First-principles data

## Ba(ClO4)2 (Fddd), electrons
HSE06+SOC results
Seebeck coefficient at 900 K and a carrier concentration of 1e+18 cm⁻³: -752 μV K⁻¹
Seebeck coefficient at 900 K and a carrier concentration of 1e+19 cm⁻³: -554 μV K⁻¹
Seebeck coefficient at 900 K and a carrier concentration of 1e+20 cm⁻³: -362 μV K⁻¹
Seebeck coefficient at 900 K and a carrier concentration of 1e+21 cm⁻³: -191 μV K⁻¹

## AlInO$_3$ (Pnma, #62), valence-band holes
HSE06+SOC results
Seebeck coefficient at 900 K and a carrier concentration of 1e+18 cm⁻³: 870 μV K⁻¹
Seebeck coefficient at 900 K and a carrier concentration of 1e+19 cm⁻³: 672 μV K⁻¹
Seebeck coefficient at 900 K and a carrier concentration of 1e+20 cm⁻³: 474 μV K⁻¹
Seebeck coefficient at 900 K and a carrier concentration of 1e+21 cm⁻³: 278 μV K⁻¹